Formula & Space group & Method & Magnetic moment per formula unit [μB] \\
\hline
CaAg2O4 & I41/a & r2SCAN+U & 0.00 \\